First-principles data

Q: What does HSE06 hybrid DFT give for P1 Rb1 S1 Se2 (Immm)?
A: The calculated band gap is 2.00 eV.

Task: estimate the r2SCAN+rVV10 result for BaYbMgAs2 (Cmc21).
Answer: band centre from the Fermi level (filled shells, As 4s) -10.88 eV, electrons per atom (filled shells, As 4p) 4.5 and band centre from the Fermi level (filled shells, As 4p) -2.80 eV

Q: What does r2SCAN meta-GGA give for the (0001) facet of Ge1 Nb3 S6 (P6_3/mcm) (top layer a half layer of Ge, then 3 S)?
A: The surface energy is 0.11 J/m2.

Q: What does r2SCAN with HSE06 band edges give for Gd at the Ba position in Ba1 F10 Zr2 (C2/c) (remark: further charges may be stable)?
A: The emission width at 300 K (hole capture at charge 0) is 0.77 eV.